Calculations on NaZnAs in P63/mmc with r2SCAN+rVV10 yield a cell volume (Z = 2) of 127.3 Å³.
Calculations on Mn3Fe3Co2Ni4 in P2/m with DFT (PBEsol) yield a cell volume (12 atoms) of 135.7 Å³.